Simulation summary

PBE predicts that LuCo3Si2 (space group #191) has a density ρ of 8.47 g/cc, an E_coh per atom of 5.43 eV/atom and an electronic density of states at the Fermi level N(E_F) of 0.42 per eV per atom.

r²SCAN+rVV10 predicts that HfTi2N3Cl3 (space group #41) has a density ρ of 4.17 g/cc, an energy relative to competing phases of 28 meV per atom and an E_coh per atom of 5.83 eV/atom.

r²SCAN+U gives NaGdTiGeO6 (space group P-1) a density ρ of 6.14 g/cc and an energy relative to competing phases of 29 meV per atom.

r2SCAN gives trisodium borate (Na3BO3) (space group #44) a density ρ of 2.45 g/cc and an E_coh per atom of 4.68 eV/atom.

r2SCAN gives BaHf4Se8 (space group R-3m) a density ρ of 6.37 g/cc, an energy relative to competing phases of -9 meV per atom, an E_coh per atom of 5.34 eV/atom and an electronic density of states at the Fermi level N(E_F) of 0.33 per eV per atom.

r²SCAN+rVV10 predicts that sodium hexachloroplumbate (Na2PbCl6) (space group #162) has a density ρ of 3.37 g/cc, an energy relative to competing phases of 63 meV per atom and an E_coh per atom of 2.90 eV/atom.

r2SCAN predicts that Zr2P2TeS (space group #99) (non-spin-polarized) has a density ρ of 5.42 g/cc, an E_coh per atom of 5.10 eV/atom and an electronic density of states at the Fermi level N(E_F) of 0.264 per eV per atom.

r2SCAN gives YAuGe (space group #186) a density ρ of 9.48 g/cc, an energy relative to competing phases of -101 meV per atom, an E_coh per atom of 4.73 eV/atom and an electronic density of states at the Fermi level N(E_F) of 0.132 per eV per atom.

r2SCAN gives ScTa2CoB4 (space group #71) a density ρ of 9.18 g/cc, an E_coh per atom of 6.65 eV/atom and an electronic density of states at the Fermi level N(E_F) of 0.37 per eV per atom.

vdW-DF3-opt2 predicts that Cs5Ag2Cl4 (space group #123) has a density ρ of 4.66 g/cc, an energy relative to competing phases of 40 meV per atom and an electronic density of states at the Fermi level N(E_F) of 0.11 per eV per atom.

r²SCAN+rVV10 predicts that AgAu(SeO4)2 (space group P1) has a density ρ of 5.76 g/cc, an energy relative to competing phases of 17 meV per atom and an E_coh per atom of 3.42 eV/atom.

r²SCAN+rVV10 predicts that CuHgSbSe3 (space group #36) has a density ρ of 6.74 g/cc, an energy relative to competing phases of 73 meV per atom and an E_coh per atom of 2.81 eV/atom.

r2SCAN predicts that LaZnGa (space group #194) has a density ρ of 6.47 g/cc, an energy relative to competing phases of 24 meV per atom, an E_coh per atom of 3.35 eV/atom and an electronic density of states at the Fermi level N(E_F) of 0.39 per eV per atom.

r2SCAN gives full-Heusler LiPd2Ge a density ρ of 8.88 g/cc, an E_coh per atom of 4.00 eV/atom and an electronic density of states at the Fermi level N(E_F) of 0.41 per eV per atom.

r2SCAN predicts that Sr2CuO2F2 (space group #139) has a density ρ of 5.11 g/cc, an energy relative to competing phases of 22 meV per atom and an E_coh per atom of 5.04 eV/atom.

r2SCAN predicts that MgPt3S4 (space group Pm-3n) (no spin) has a density ρ of 8.63 g/cc, an E_coh per atom of 4.48 eV/atom and an electronic density of states at the Fermi level N(E_F) of 0.02 per eV per atom.

r²SCAN+rVV10 gives CsNaTiS3 (space group #63) a density ρ of 3.18 g/cc, an energy relative to competing phases of 5 meV per atom and an E_coh per atom of 4.26 eV/atom.

r²SCAN+rVV10 gives Pb2OI2 (space group #72) a density ρ of 7.17 g/cc, an energy relative to competing phases of 29 meV per atom and an E_coh per atom of 3.36 eV/atom.

Measurements on BP (F-43m) find a density of 2.9 g/cm³ (cubic, 298 K) and a = 4.54 Å (cubic). PBEsol gives zinc-blende BP (space group F-43m) a density ρ of 3.003 g/cc, an average nearest-neighbor distance of 1.958 Å, a lattice parameter a of 4.521 Å and a mean distance d_avg of the 4 nearest atoms from the B site of 1.958 Å.

PBE predicts that Mn3Rh2Ir2 (space group I4/mmm) has a density ρ of 13.27 g/cc, an energy relative to competing phases of 31 meV per atom, an E_coh per atom of 5.63 eV/atom and an electronic density of states at the Fermi level N(E_F) of 0.70 per eV per atom.

r2SCAN gives Ca2Ru3Rh3B4 (space group #191) a density ρ of 7.79 g/cc, an energy relative to competing phases of 24 meV per atom, an E_coh per atom of 5.83 eV/atom and an electronic density of states at the Fermi level N(E_F) of 0.54 per eV per atom.

r2SCAN predicts that Ra2BaTiO5 (space group P4mm) has a density ρ of 7.56 g/cc and an E_coh per atom of 5.70 eV/atom.

PBE predicts that LaMnGe3 (space group #194) has a density ρ of 7.07 g/cc, an energy relative to competing phases of 13 meV per atom, an E_coh per atom of 4.32 eV/atom and an electronic density of states at the Fermi level N(E_F) of 0.52 per eV per atom.

r²SCAN+rVV10 gives MnFePt2 (space group #123) a density ρ of 14.74 g/cc, an energy relative to competing phases of 41 meV per atom, an E_coh per atom of 5.66 eV/atom and an electronic density of states at the Fermi level N(E_F) of 0.69 per eV per atom.

r²SCAN+rVV10 gives SrMgScF7 (space group #36) a density ρ of 3.42 g/cc, an energy relative to competing phases of 42 meV per atom and an E_coh per atom of 5.56 eV/atom.

r2SCAN gives HfGeSi (space group Cmcm) a density ρ of 9.10 g/cc, an energy relative to competing phases of 47 meV per atom, an E_coh per atom of 5.52 eV/atom and an electronic density of states at the Fermi level N(E_F) of 0.20 per eV per atom.

In experiments on VO(OH)2 (duttonite, C2/c), the density is 3.24 g/cm³. r²SCAN+D4 predicts that vanadyl hydroxide (VO(OH)2) (space group #46) has a density ρ of 3.35 g/cc and an energy relative to competing phases of 6 meV per atom.

r2SCAN gives CrB-type LaGa (space group Cmcm) a density ρ of 6.18 g/cc, an energy relative to competing phases of -14 meV per atom, an E_coh per atom of 4.08 eV/atom and an electronic density of states at the Fermi level N(E_F) of 0.65 per eV per atom.

r2SCAN predicts that Ba2CuReO6 (space group #225) has a density ρ of 7.56 g/cc and an E_coh per atom of 5.50 eV/atom.

As measured, CsBr (Pm-3m) has a density of 4.44 g/cm³ (cubic) and a = 4.296 Å (CsCl type). PBEsol predicts that CsCl-type CsBr (space group Pm-3m) has a density ρ of 4.646 g/cc, an average nearest-neighbor distance of 3.669 Å, a lattice parameter a of 4.237 Å and a mean distance d_avg of the 8 nearest atoms from the Br site of 3.669 Å.

PBEsol predicts that Ta3Ni (space group #221) has a density ρ of 15.60 g/cc, an average nearest-neighbor distance of 2.829 Å, a lattice parameter a of 4.001 Å and a mean distance d_avg of the 12 nearest atoms from the Ta site of 2.829 Å.

r²SCAN+rVV10 predicts that Gd4C2OF2 (space group #164) has a density ρ of 8.15 g/cc, an E_coh per atom of 6.36 eV/atom and an electronic density of states at the Fermi level N(E_F) of 0.03 per eV per atom.